Q: What does r²SCAN give for a NdTh₂N₃(010) slab in Fddd?
A: The work function φ is 2.03 eV.